Crystal & Symmetry & Theory & Result \\
\hline
sulvanite-type copper tantalum telluride & - & HSE06 hybrid DFT & calculated least direct gap 2.25 eV; calculated band gap with spin-orbit coupling 1.60 eV; calculated least direct gap with spin-orbit coupling 2.24 eV \\
Rb3Cd2ZnF9 & P-3m1 & HSE06 hybrid DFT & calculated least direct gap 5.91 eV; calculated band gap with spin-orbit coupling 5.51 eV \\
MoSc₃O₇ & C222₁, orthorhombic & HSE06 hybrid DFT & calculated least direct gap 1.60 eV \\
C₁₉H₁₆FN₃O & P1̄, triclinic & HSE06 hybrid DFT & calculated least direct gap 3.39 eV; calculated band gap with spin-orbit coupling 3.39 eV \\
Zr₃LiK₃S₈ & R3̄m, rhombohedral & r2SCAN meta-GGA & calculated least direct gap 1.35 eV \\
CeLaTl₂S₄ & P2/m, monoclinic & HSE06 hybrid DFT & calculated least direct gap 2.68 eV \\
GaLiCs₂Cl₆ & P3̄m1, trigonal & HSE06 hybrid DFT & calculated least direct gap 4.91 eV; calculated band gap with spin-orbit coupling 4.90 eV \\
vanadium disulfate & C2/m, monoclinic & HSE06 hybrid DFT & calculated least direct gap 3.06 eV \\
Cu2ZnSiTe2S2 & C2 & HSE06 hybrid DFT & calculated least direct gap 1.78 eV; calculated band gap with spin-orbit coupling 1.67 eV; calculated least direct gap with spin-orbit coupling 1.67 eV \\
OsMg₂TlO₆ & C2, monoclinic & PBE0 & calculated least direct gap 3.02 eV; density 7.54 g/cm³ \\
LiBS₂O₈ & Pc, monoclinic & HSE06 hybrid DFT & calculated least direct gap 8.54 eV; calculated band gap with spin-orbit coupling 8.53 eV \\
Sn₁₂YbNa₁₀ & I4̄3m, cubic & HSE06 hybrid DFT & calculated least direct gap 1.09 eV; calculated band gap with spin-orbit coupling 1.03 eV; calculated least direct gap with spin-orbit coupling 1.05 eV \\